First-principles data

## orthorhombic Ag4 S5 Se1 Te2 (space group Amm2)
r2SCAN+rVV10 results
Ag 4d electron count per atom (filled states): 9.7
silver 4d band centre (filled states only, Fermi level at zero): -3.98 eV
Te 5s electron count per atom (filled states): 1.9
tellurium 5s band centre (filled states only, Fermi level at zero): -12.14 eV
Te 5p electron count per atom (filled states): 3.3
Se 4p electron count per atom (filled states): 4.8

## orthorhombic Au1 La1 Se2 (110) (space group Pbcm), terminated by 2 Se over LaSe
r2SCAN+rVV10 results
direction-averaged surface stress (tensile positive): 0.1 N/m

## amorphous La$_{2}$O$_{3}$, $\mathrm{Na_{La}}$
hybrid DFT (HSE06) results
remark: this method failed its lab check; a learned potential made the glass
standard deviation of the (0/-1) charge transition level above the VBM across sites: 0.11 eV
standard deviation of the (-1/-2) charge transition level above the VBM across sites: 0.15 eV
standard deviation of the (0/-2) charge transition level above the VBM across sites: 0.07 eV

## monoclinic dicalcium hexaborate (space group P2$_{1}$/c)
r2SCAN shifted to the HSE06 gap results
photon energy hν at the 1 per micron onset of direct absorption: 8.17 eV
computed absorption onset relative to the band gap: 0.65 eV
photon energy hν at the 10 per micron onset of direct absorption: 8.81 eV
direct absorption coefficient at 589 nm: 0.00 per μm
ideal PCE at 0.5 μm absorber thickness (direct transitions only): 0.0 %

## trigonal Ge1 S1 Sn2 Te2 (space group P3m1), pressure: 2 GPa
PET-MAD-S 1.6 (machine-learned potential) results
direction-averaged lattice contribution to the thermal conductivity at room temperature: 1.161 W/(m·K)
κ$_{L}$ perpendicular to c at room temperature: 1.237 W/(m·K)
lattice contribution to the c-axis thermal conductivity at room temperature: 1.009 W/(m·K)
lattice thermal conductivity (κ$_{xx}$ + κ$_{yy}$ + κ$_{zz}$)/3 at room temperature with one isotope per element: 1.164 W/(m·K)

## FeNi (space group Cm)
DFT (r2SCAN) results
Fe 3d partial density of states at the Fermi level per eV per Fe atom: 0.64
Ni 3d partial density of states at the Fermi level per eV per Ni atom: 0.59

## trigonal Al1 Hf1 Mn8 Zr2 (space group P3m1)
DFT (r2SCAN) results
net spin moment: 0.00 Bohr magnetons per atom

## monoclinic Mo2 Rh1 Ta6 (space group C2/m)
DFT (r2SCAN) results
Ta 5d electron count per atom (filled states): 3.9
tantalum 5d band centre (filled states only, Fermi level at zero): -2.31 eV
Mo 4d electron count per atom (filled states): 5.4
molybdenum 4d band centre (filled states only, Fermi level at zero): -2.17 eV
Rh 4d electron count per atom (filled states): 8.1
rhodium 4d band centre (filled states only, Fermi level at zero): -3.61 eV